Computed values

formula & space group & system & method & result \\
\hline
Ag$_{4}$Au$_{3}$Ga & Immm, No. 71 & - & r2SCAN meta-GGA & product of resistivity and electron mean free path along the least favourable axis 11.6 ×10⁻¹⁶ Ω m² \\
BaSn$_{2}$ & P$\bar{3}$m1, No. 164 & - & HSE06 with spin-orbit coupling & HSE06 band gap reduction due to spin-orbit coupling 0.00 eV \\
Ca4SnS5 & I4/mmm & (001) surface & r2SCAN meta-GGA & γ$_{surf}$ 0.33 J m-2 \\
TaPdZn2 & P4/mmm & - & OFR2 & mean atomic volume 14.6 Å³ per atom \\